First-principles data

Ti3VN4 in Pm-3m | GGA-PBEsol | volume of the conventional unit cell (8 atoms) 72.96 Å³ | volume per atom 9.120 Å³
KEuGeS₄ in P2₁ | GGA-PBEsol | volume of the conventional unit cell 354.1 Å³ | number of atoms in the cell 14
SrHgSn in P6₃/mmc | r2SCAN+rVV10 | volume of the conventional unit cell 179.9 Å³ | number of atoms in the cell 6
Sr₃AlWN₅ in P2₁/c | r²SCAN | volume of the conventional unit cell (40 atoms) 644.4 Å³
TiWO5 in Amm2 | GGA-PBEsol | volume of the conventional unit cell 180.2 Å³ | number of atoms in the cell 14
CaNi₂Al₄ in Pnma | r²SCAN | volume of the conventional unit cell 443.2 Å³ | number of formula units Z 4
cubic rubidium telluride | LAK | volume of the conventional unit cell (12 atoms) 631.4 Å³
ZrTiN₂O in C2/m | r²SCAN | volume of the conventional unit cell 243.6 Å³ | number of atoms in the cell 20